Crystal & Symmetry & System & Method & Remark & Result & experiment \\
\hline
double perovskite Sr$_{2}$GdRuO$_{6}$ & - & at 600 K & r2SCAN & - & 50% thermal conductivity accumulation frequency at 100 nm grain size 62 cm⁻¹; 90% thermal conductivity accumulation frequency at 100 nm grain size 198 cm⁻¹ & - \\
strontium lanthanum aluminum nitride (SrLa$_{2}$AlN) & No. 123 & - & r2SCAN+rVV10 & - & average Bader volume of Sr 19.8 Å^3; average Bader volume of La 26.0 Å^3; average Bader volume of Al 46.1 Å^3; average Bader volume of N 16.4 Å^3 & - \\
Sr$_{3}$AsCl$_{3}$ & No. 221 & - & r2SCAN+rVV10 & - & energy above the ground-state hull 17 meV per atom; cohesion energy 4.22 eV atom⁻¹; calculated density 3.33 g/cm³ & - \\
Co3N & P6322 & - & r2SCAN & - & zero-point volume expansion 0.66 % of volume; mean atomic volume V$_{at}$ (T = 300 K) 9.79 Å³ per atom; crystal density (300 K) 8.09 g/cm³; static-lattice bulk modulus 200 GPa; volumetric elastic modulus at 0 K 193 GPa; volumetric elastic modulus at 300 K 187 GPa & Co3N (hexagonal close-packed): density 7.92 g/cm³ \\
TiPN$_{3}$ & No. 15 & - & r2SCAN & has imaginary modes & frequency of the most unstable phonon mode -74 cm⁻¹; frequency of the highest phonon mode 1096 cm⁻¹; zone-center wavenumber ν$_{LO}$ of the highest longitudinal mode 1075 cm⁻¹ & - \\
barium nickel copper arsenide (BaNiCuAs$_{2}$) & No. 119 & (101) slab, As-terminated, with Ni beneath & r2SCAN & - & electron work function 4.27 eV & - \\
ordered BaTe$_{0.5}$Se$_{0.5}$ & No. 59 & p-type carriers & r2SCAN+SOC & - & thermoelectric power (TEP) at 300 K with doping of 1e+18 per cubic centimetre 466 uV/K; thermoelectric power (TEP) at 300 K with doping of 1e+19 per cubic centimetre 278 uV/K; thermoelectric power (TEP) at 300 K with doping of 1e+20 per cubic centimetre 143 uV/K; thermoelectric power (TEP) at 300 K with doping of 1e+21 per cubic centimetre 47 uV/K & - \\
anti-K2NiF4-type Ca$_{4}$Bi$_{2}$O & - & n-type carriers & r2SCAN+SOC & The undoped crystal's own electrons and holes change the coefficient by 10 μV/K or more up to 10¹⁸ per cm³ at 900 K, and the second set's often at heavier doping and lower temperature too. Those values hang on the gap, and on giving electrons and holes the same relaxation time. r2SCAN usually makes a gap too narrow. HSE06 gives these bands a gap of 0.87 eV & thermoelectric power (TEP) at 300 K with doping of 1e+18 per cubic centimetre -341 uV/K; thermoelectric power (TEP) at 300 K with doping of 1e+19 per cubic centimetre -160 uV/K; thermoelectric power (TEP) at 300 K with doping of 1e+20 per cubic centimetre -53 uV/K & - \\